First-principles data

We ran r²SCAN on orthorhombic Mg3Cs4Br4Cl6 (space group Cmce, orthorhombic) and found that its unit cell volume is 2191 Å³, its number of atoms in the cell is 68 and its volume per atom is 32.22 Å³.